At the r2SCAN+rVV10 level, spinel cadmium indium sulfide shows a volume of the unit cell of 1285 Å³ and a number of atoms in the cell of 56. At the r2SCAN meta-GGA level, Co3Ni5 [P2/m] shows a conventional cell volume (Z = 1) of 84.72 Å³. At the r2SCAN+rVV10 level, CaLa4N4O [R3m] shows a unit cell volume (hexagonal axes) of 532.2 Å³ and a number of atoms in the cell of 30. According to DFT (PBEsol), O4TaTi [Pmn21] has a unit cell volume (Z = 2) of 133.1 Å³ and a volume per atom of 11.09 Å³. At the r2SCAN meta-GGA level, BaGa5Si3 [P21/m] shows a cell volume (72 atoms) of 1567 Å³. At the r2SCAN meta-GGA level, NbPtTl [F-43m] shows a conventional cell volume (Z = 4) of 248.9 Å³. At the r2SCAN+D4 level, rhombohedral antimony triiodide [R-3] shows a conventional cell volume (hexagonal axes) of 1015 Å³ and a number of atoms in the cell of 24. According to SOGGA, Hg4Se2Te3Zn [Imm2] has a conventional cell volume of 608.7 Å³ and a number of formula units Z of 2. According to DFT (PBE), CaGa2P2 [R-3m] has a cell volume V (hexagonal axes) of 322.2 Å³ and a number of atoms in the cell of 15. At the r2SCAN meta-GGA level, bismuth scandate [Pnma] shows a unit cell volume of 275.6 Å³ and a number of formula units Z of 4. According to MACE-MPA-0 (machine-learned potential), LiPt3 [Pm-3m] has a conventional cell volume (4 atoms) of 57.58 Å³ and a volume per atom of 14.39 Å³. According to r2SCAN+rVV10, As24Ga31Sb8Tc [R3m] has a unit cell volume (hexagonal axes) of 4589 Å³, a number of atoms in the cell of 192 and a volume per atom of 23.90 Å³.